Computed values

[MACE-MPA-0 (machine-learned potential)] tetragonal AuCu₂PSe₄ (space group I4̄2m): conventional cell volume = 356.9 Å³, number of formula units Z = 2, volume per atom = 22.30 Å³
[HISS] vacancy-ordered double perovskite rubidium hexachlorostannate: conventional cell volume (Z = 4) = 1075 Å³
[r2SCAN+U] triclinic Ni₉O₁₄ (space group P1̄): unit-cell volume = 468.7 Å³, number of atoms in the cell = 46
[r2SCANh] monoclinic Zn₁₆Nb₇PN₂₄ (space group Pm): conventional cell volume (48 atoms) = 587.5 Å³, volume per atom = 12.24 Å³
[r2SCAN+rVV10] tetragonal Cs₄IrSbCl₁₂ (space group P4/mmm): cell volume V = 526.5 Å³, number of atoms in the cell = 18
[r2SCAN+U] monoclinic LaBiO₃ (space group C2/m): unit cell volume (80 atoms) = 1442 Å³
[hybrid DFT (HSE06)] tetragonal zircon BiVO4 (space group I41/amd): cell volume = 342.6 Å³, number of formula units Z = 4, volume per atom = 14.27 Å³
[HSEsol] tetragonal MgZn₇Sn₈As₁₆ (space group I4̄): unit-cell volume = 1599 Å³, number of formula units Z = 2